Calculations on HoAsS (Pnma) (at 600 K) with DFT (r2SCAN) yield a median speed (heat carriers along the worst direction) of 2.0 km/s and a median lifetime (heat carriers along the worst direction) of 9.9 ps.